Formula & Symmetry & System & Theory & γ [mJ/(mol K²)] \\
\hline
CoSe & - & sheet, two layers, parallel, Se over a hollow & PBEsol+DMFT & 6.322 \\
rhombohedral Mn3Fe2Co2 & R-3m, #166 & - & PBEsol+DMFT & 45.941 \\
La3Pd2O7 & I4/mmm & - & PBEsol+DMFT & 10.42 \\
ZrPdNiAl & P-6m2 & - & PBEsol+DMFT & 7.612 \\
orthorhombic WMoO4 & Imm2, #44 & - & PBEsol+DMFT & 7.896 \\
tetragonal NbWO4 & P-421m, #113 & - & PBEsol+DMFT & 6.762 \\
monoclinic CoIr2PdGe4 & Pm, #6 & - & PBEsol+DMFT & 7.152 \\
monoclinic CuPtCo2O4 & P2/c, #13 & external pressure of 6 GPa & PBEsol+DMFT & 3.848 \\
Fe7Ni3 & C2/m & - & PBEsol+DMFT & 192.5 \\
trigonal Co2Al3 & P-3m1, #164 & - & PBEsol+DMFT & 13.785 \\
Ni2Pd2CuAg & P-1 & - & PBEsol+DMFT & 78.48 \\
V4AuC2P & P-6m2 & - & PBEsol+DMFT & 18.296 \\
orthorhombic Ir3Ni3GeSi5 & Pmm2, #25 & - & PBEsol+DMFT & 8.94 \\
Ti4C2PSe & P-6m2 & - & PBEsol+DMFT & 8.272 \\
orthorhombic Ti2Sb2TeSe & Imm2, #44 & - & PBEsol+DMFT & 2.484 \\
orthorhombic CoNiGe & Pmc21, #26 & - & PBEsol+DMFT & 8.670 \\